Compound & Functional & Volume of the unit cell (16 atoms) [Å³] \\
\hline
wurtz-stannite copper zinc silicon sulfide & r2SCAN+D4 & 283.0 \\